DFT results

Compound, Space group, Theory, Elastic-constant Debye temperature TD [K]
Fr4ZnP2, R-3m, DFT-r2SCAN, 101.6